Calculated properties

MACE-MPA-0 (machine-learned potential) predicts that In5Y3 (Cmmm) has a volume of the unit cell (16 atoms) of 420.1 Å³. r²SCAN predicts that B3V3N8 (P-6) has a volume of the unit cell (Z = 1) of 135.6 Å³.